Calculated properties

[HSE06 hybrid DFT] MgGa2SiAs4 (space group Aem2): ΔE relative to the I-42m configuration = 25.69 meV/atom